Simulation summary

| Crystal | Space group | System | Method | Remark | ω$_{max}$(Γ) [1/cm] |
|---|---|---|---|---|---|
| monoclinic Sb₂SSeTe | P2₁/m | +3% equibiaxial strain in (010) | MACE-MPA-0+D3(BJ) (machine-learned potential) | without LO-TO splitting | 231 |
| rhombohedral MgCN$_{2}$ | R$\bar{3}$m | - | DFT-r2SCAN | without LO-TO splitting | 2140 |
| tetragonal Pb$_{9}$TiO$_{11}$ | P4 | - | r2SCAN+rVV10 | without LO-TO splitting | 750 |
| orthorhombic ordered ZrNbAl$_{0.75}$Ga$_{0.25}$ | Amm2 | - | DFT-HSE06 | without LO-TO splitting | 335 |
| rhombohedral ZnInAsTe | R3m | - | PET-OMAD-S (machine-learned potential) | without LO-TO splitting | 223 |
| D019 MoIr$_{3}$ | - | -0.75% isotropic strain within the (0001) plane | DFT-PBEsol | without LO-TO splitting | 223 |